First-principles data

GFN1-xTB (tight binding) run on Bi2SnTe4 (I-4m2) finished: volume of the unit cell (Z = 2) = 424.3 Å³, volume per atom = 30.31 Å³